compound, space group, method, result
Cd2TaNbO6, "P3, trigonal", DFT-HSE06, unit cell volume 179.7 Å³; number of atoms in the cell 10
TaAu4, I4/mmm, DFT-r2SCAN, unit cell volume 174.8 Å³; number of formula units Z 2